DFT results

Crystal, Symmetry, Theory, Result
Ag2Co2NpS6, C2/m, r2SCAN shifted to the HSE06 gap, long-wavelength limit of the optical refractive index n∞ 3.49; high-frequency dielectric constant ε∞ 12.2; real refractive index (589 nm) 4.27; optical birefringence (λ → ∞) 0.530; birefringence value (Δn) at λ = 589 nm 1.074; lowest photon energy with direct absorption coefficient α_dir ≥ 1 μm⁻¹ 1.62 eV
hexagonal KCaLaH6 (potassium calcium lanthanum hydride), P-6, DFT-HSE06, theoretical min. direct gap 4.35 eV; theoretical SOC-corrected band gap 4.06 eV